{"formula": "GaN/a-Sc0.8Si0.2O0.97N0.42 interface", "xc": "r²SCAN with hybrid band edges", "remark": "a learned potential made the glass; this method failed a lab check: barrier for electrons", "electron barrier [eV]": 1.516}